1. Bi2O2(TeO3) [Cm, No. 8]: HSE06 with spin-orbit coupling share of Rashba's pattern in the valence edge's spins in HSE06 64 %